Task: estimate the r2SCAN result for LaPt6Ga4 (space group P-6m2).
Answer: R(450 nm) 51 %, R(550 nm) 52 %, R(633 nm) 56 % and R(650 nm) 56 %